Calculated properties

r²SCAN run on Cr2CoRu (No. 47) finished: Curie temperature = 1600 K, mean field temperature = 2260 K, Curie Weiss temperature = -1620 K, magnon bandwidth = 672 meV
r²SCAN+U run on Ag2CuTiO4 (No. 10) (remark: without scattering by spins) finished: lattice thermal conductivity along a at 300 K by the Boltzmann equation in r2SCAN+U = 3.64 W/(m K), lattice thermal conductivity along b at 300 K by the Boltzmann equation in r2SCAN+U = 10.74 W/(m K), lattice thermal conductivity along c at 300 K by the Boltzmann equation in r2SCAN+U = 10.23 W/(m K), lattice thermal conductivity in its best direction at 300 K by the Boltzmann equation in r2SCAN+U = 10.74 W/(m K), mean lattice thermal conductivity with one isotope of each element at 300 K by the Boltzmann equation in r2SCAN+U = 8.16 W/(m K)
HSE06 + spin-orbit coupling run on SrSnS3 (No. 62) finished: undoped Seebeck coefficient with scattering by density of states (900 K) = -554 μV/K
r²SCAN run on ZrRuIrGa (F-43m), (100) surface, ending in ZrGa over RuIr finished: work function = 3.58 eV